{"compound": "AlPBr4Cl4", "space_group": "No. 216", "method": "r2SCAN+D4", "net magnetic moment [μB/formula unit]": 0.00}
{"compound": "Ba6Ag5", "space_group": "No. 71", "method": "r²SCAN", "net magnetic moment [μB/formula unit]": 0.00}
{"compound": "LaRu4P12", "space_group": "Im-3", "method": "B3LYP", "net magnetic moment [μB/formula unit]": 0.59}
{"compound": "Ti3V2W(PO4)6", "space_group": "No. 146", "method": "r2SCAN+U", "net magnetic moment [μB/formula unit]": 4.00}